Simulation summary

* GaInCu2O4(10-10) slab (space group P-3m1, no. 164), CuO2-terminated, with InGa beneath: r2SCAN tensile surface stress averaged over directions 2.0 N/m
* In8IrYb2 (space group P4/mmm, no. 123): r2SCAN bulk modulus 65 GPa
* AgZnGaS3 (space group C222): r2SCAN theoretical band gap 1.38 eV
* ScNi2(111) (Fd-3m) on a MoS2(0001) (P63/mmc) substrate: r2SCAN+rVV10 with HSE06 band edges (remark: this method failed a lab check: a barrier's change between two metals on one substrate) electron barrier 0.636 eV, hole barrier 0.810 eV
* Cs2LaCuCl6 (space group Fm-3m): r2SCAN+rVV10 highest NQR line (Cl) 4.53 MHz
* gallium(III) sulfide (space group Cmc21, no. 36): r2SCAN+rVV10 energy above hull 65 meV/atom, cohesive energy 3.81 eV/atom, density 3.91 g/cm³ [observed: Ga2S3 (Cc): cohesive energy 3.92 eV per atom (heats of formation); Ga2S3 (hexagonal): density 3.7 g/cm³]
* glassy Nb0.36Ti0.36Ta0.28O2.32: r2SCAN+rVV10 (remark: a learned potential made the glass) harmonic heat capacity (500 K) 0.524 J/(g K), harmonic heat capacity (600 K) 0.544 J/(g K)
* K2TlBr3 (space group Immm), (010) surface, 9.8 Å film: HSE06 theoretical band gap 4.66 eV